First-principles data

Within r2SCAN, IrSr6Ba2 (Fm-3m) is found to have an energy above the convex hull of 14 meV per atom, a cohesion energy of 2.56 eV atom⁻¹, a DOS at E_F of 0.81 per eV per atom, a bare Sommerfeld coefficient of 17.10 mJ/(mol K²), a ρ of 3.51 g/cm^3 and a formation energy per atom including spin-orbit coupling of -0.102 eV atom⁻¹.
Au4BaNa2 (I4/mmm) was studied in r2SCAN, where its energy above the convex hull equals 17 meV per atom, its cohesion energy equals 3.09 eV atom⁻¹, its DOS at E_F equals 0.20 per eV per atom, its bare Sommerfeld coefficient equals 3.22 mJ/(mol K²), its ρ equals 10.02 g/cm^3 and its formation energy per atom including spin-orbit coupling equals -0.509 eV atom⁻¹.
Within PBEsol+DMFT, VTaSi (P4/nmm) is found to have an electronic heat capacity coefficient of 7.584 mJ/(mol K²).
TiHfCN (R3m) (in the VTiCN lattice) was studied in PBEsol+DMFT, where its electronic heat capacity coefficient equals 2.468 mJ/(mol K²).
2H-VTe2 was studied in PBEsol+DMFT, where its electronic heat capacity coefficient equals 20.832 mJ/(mol K²).
Experimentally, SnSe2 (P-3m1) has a standard entropy of 118 J/(mol K) (298 K). Within r2SCAN+rVV10, SnSe2 (I-42d) is found to have a phonon contribution to the entropy (T = 50 K) of 25.8 J/(mol K), a phonon contribution to the entropy (T = 100 K) of 56.1 J/(mol K), a phonon contribution to the entropy (T = 200 K) of 98.7 J/(mol K), a phonon contribution to the entropy (T = 298 K) of 126.6 J/(mol K), a phonon contribution to the entropy (T = 600 K) of 177.6 J/(mol K) and a phonon contribution to the entropy (T = 1000 K) of 215.4 J/(mol K).
InRuSc2 (P4/mmm) (at 6 GPa) was studied in PBEsol+DMFT, where its electronic heat capacity coefficient equals 3.120 mJ/(mol K²).
Within r2SCAN, La4NS3Cl3 (P63mc) is found to have a constant-volume heat capacity at 50 K of 87 J/(mol K), a constant-volume heat capacity at 100 K of 172 J/(mol K), a constant-volume heat capacity at 200 K of 234 J/(mol K), a constant-volume heat capacity at 298 K of 254 J/(mol K), a constant-volume heat capacity at 600 K of 268 J/(mol K) and a constant-volume heat capacity at 1000 K of 273 J/(mol K).
CuNi2Co2 (P-3m1) was studied in r2SCAN, where its energy above the convex hull equals 31 meV per atom, its cohesion energy equals 4.52 eV atom⁻¹, its DOS at E_F equals 0.63 per eV per atom, its bare Sommerfeld coefficient equals 7.45 mJ/(mol K²) and its ρ equals 9.23 g/cm^3.
Within r2SCAN, CaCo2Ga2 (I4/mmm) is found to have an energy above the convex hull of 166 meV per atom, a cohesion energy of 3.64 eV atom⁻¹, a DOS at E_F of 0.25 per eV per atom, a bare Sommerfeld coefficient of 2.90 mJ/(mol K²) and a ρ of 5.89 g/cm^3.
Within r2SCAN+U+rVV10, NiCu2CsCl8 (P-3) is found to have an energy above the convex hull of 110 meV per atom, a DOS at E_F of 0.50 per eV per atom, a bare Sommerfeld coefficient of 14.0 mJ/(mol K²) and a ρ of 3.48 g/cm^3.
When Ti (hex, P63/mmc) is measured, the Sommerfeld coefficient is 3.5 mJ/(mol K²). Within PBEsol+DMFT, omega-Ti is found to have an electronic heat capacity coefficient of 2.300 mJ/(mol K²).
Within r2SCAN, Al4RhGe (I41/amd) is found to have an energy above the convex hull of 5 meV per atom, a cohesion energy of 4.41 eV atom⁻¹, a DOS at E_F of 0.27 per eV per atom, a bare Sommerfeld coefficient of 3.84 mJ/(mol K²) and a ρ of 4.49 g/cm^3.
AlV3 (P4/mmm) was studied in PBEsol+DMFT, where its electronic heat capacity coefficient equals 8.388 mJ/(mol K²).
Within PBEsol, GaCoFeTi (F-43m) is found to have a min. optical phonon freq. at Γ (imag. as negative) of 246.6 cm^-1, a direction-averaged CLTE at 300 K of 8.451 ppm/K, a mean Gruneisen parameter ⟨γ⟩ (300 K) of 1.714, a heat capacity C_p at 300 K of 91.48 J/(mol K) and an entropy (298.15 K) of 98.52 J/(mol K).
Within r2SCAN+rVV10, a-Si0.84B0.16O0.731N0.792 (remark: a learned potential made the glass) is found to have a vibrational entropy (300 K) of 1.35 k_B per atom and a ZPE of 112 meV per atom.